When Mg3Ga4Se6S3 [P-3m1] is calculated with r2SCAN+rVV10, the unit cell volume is 358.7 Å³, the number of atoms in the cell is 16 and the volume per atom is 22.42 Å³.
We ran HISS on LaCuO [P4/nmm] and found that its unit cell volume is 122.4 Å³ and its number of atoms in the cell is 6.
When ScZr3N4 [Pm-3m] is calculated with AM05, the unit-cell volume is 93.35 Å³, the number of atoms in the cell is 8 and the volume per atom is 11.67 Å³.
When HfYB4 [Pmmm] is calculated with DFT-HSE06, the cell volume V is 65.26 Å³, the number of formula units Z is 1 and the volume per atom is 10.88 Å³.
We ran DFT-r2SCAN on CaIn3Zn [I4mm] and found that its cell volume (Z = 2) is 247.7 Å³ and its volume per atom is 24.77 Å³.
When Cs3Y2PuTe6 [C2/m] is calculated with r2SCAN+rVV10, the unit-cell volume is 949.0 Å³ and the number of atoms in the cell is 24.
We ran DFT-r2SCAN on Cs2S2O3 [P21/c] and found that its cell volume (Z = 4) is 677.6 Å³.
We ran DFT-r2SCAN on Ag3Zn5Al3 [P3m1] and found that its unit cell volume is 170.8 Å³ and its number of atoms in the cell is 11.